Simulation summary

With r2SCAN, we obtain for BaGaIrO6 (P312) a cell volume V (Z = 1) of 133.3 Å³ and a volume per atom of 14.81 Å³. With MACE-MPA-0 (machine-learned potential), we obtain for TaBiBa$_2$O$_6$ (P2$_1$/c, monoclinic) a cell volume (20 atoms) of 324.5 Å³. With LDA, we obtain for GeGa2Te4 (R-3m) a unit cell volume (hexagonal axes, 21 atoms) of 547.8 Å³. Calculations on Te$_2$O$_3$F$_2$ (P-1, triclinic) with r²SCAN+D4 yield a unit cell volume of 202.0 Å³ and a number of formula units Z of 2. Calculations on Pd$_2$Te$_4$Se$_3$ (P31m, trigonal) with LDA yield a volume of the unit cell (Z = 1) of 206.5 Å³. With SevenNet-0 (machine-learned potential), we obtain for Zr$_2$ThO$_6$ (C2/m, monoclinic) a unit cell volume (Z = 2) of 271.3 Å³. Calculations on MoSeTe (P-6m2) with optB88-vdW yield a cell volume (Z = 2) of 143.3 Å³ and a volume per atom of 23.88 Å³. Calculations on YLi (Cmmm, orthorhombic) with HSE03 yield a unit cell volume (4 atoms) of 104.7 Å³. Calculations on fcc scandium dihydride with PET-OMAD-S (machine-learned potential) yield a volume of the unit cell of 105.4 Å³ and a number of formula units Z of 4. Calculations on NbTaHf$_5$C$_3$ (P3m1, trigonal) with r2SCAN yield a volume of the conventional unit cell of 163.1 Å³, a number of atoms in the cell of 10 and a volume per atom of 16.31 Å³. Calculations on FeFrF$_6$ (R-3m, rhombohedral) with r2SCAN yield a conventional cell volume (hexagonal axes, 24 atoms) of 434.3 Å³. With LDA, we obtain for Bi3SbTe6 (R3m) a volume of the unit cell (hexagonal axes) of 981.7 Å³, a number of atoms in the cell of 30 and a volume per atom of 32.72 Å³. With r2SCAN, we obtain for PaSe$_2$O$_6$F (C2/c, monoclinic) a volume of the unit cell (Z = 4) of 654.8 Å³. Calculations on B1 calcium sulphide with PBE yield a cell volume V of 186.1 Å³ and a number of atoms in the cell of 8. With r2SCAN, we obtain for Nb$_2$ZrO$_6$ (P4$_2$/mnm, tetragonal) a volume of the conventional unit cell (Z = 2) of 220.3 Å³ and a volume per atom of 12.24 Å³. Calculations on Na2Fe(SO4)2 (C2/c) with r2SCAN yield a unit cell volume of 626.1 Å³ and a number of atoms in the cell of 52. Calculations on Pb3HfNb2O9 (Cmmm) with PBE yield a unit cell volume of 418.9 Å³, a number of formula units Z of 2 and a volume per atom of 13.96 Å³. Calculations on Hg$_2$Si$_2$S$_3$Te$_3$ (C2/m, monoclinic) with rev-vdW-DF2 yield a unit cell volume (20 atoms) of 502.3 Å³. With r2SCAN, we obtain for CoCaSi (P4/nmm, tetragonal) a unit cell volume of 114.8 Å³ and a number of formula units Z of 2. With PBE, we obtain for PaUZn2 (F-43m) a unit cell volume of 324.8 Å³, a number of atoms in the cell of 16 and a volume per atom of 20.30 Å³. Calculations on Al$_5$Mo (P6$_3$22, hexagonal) with EAM (force field) yield a conventional cell volume of 204.5 Å³ and a number of formula units Z of 2. With PET-OMAD-S (machine-learned potential), we obtain for Y$_2$O$_2$Se (yttrium oxyselenide) (P-3m1, trigonal) a cell volume V of 84.22 Å³ and a number of formula units Z of 1. With r2SCAN, we obtain for CdAs$_2$ (cadmium diarsenide) (I4$_1$22, tetragonal) a volume of the unit cell of 305.1 Å³ and a number of formula units Z of 4. Calculations on antiperovskite TlY$_3$C (Pm-3m, cubic) with optB88-vdW yield a volume of the conventional unit cell (Z = 1) of 117.4 Å³.